Task: estimate the HSE06@PBE result for AlBN2 [Cm, monoclinic] (-0.5% isotropic strain within the (001) plane).
Answer: calculated energy gap 4.2 eV